Computed values

At the r2SCAN+rVV10 level, Cs3Ag3Bi2 (#164) shows a calculated density of 5.89 g cm⁻³, a ΔE vs. competing phases of 183 meV/atom and an atomisation energy per atom of 2.28 eV per atom. At the DFT-PBE level, W2Be3B (#194) shows a calculated density of 11.27 g cm⁻³, a ΔE vs. competing phases of 89 meV/atom, an atomisation energy per atom of 5.92 eV per atom and a density of states at the Fermi energy of 0.22 per eV per atom.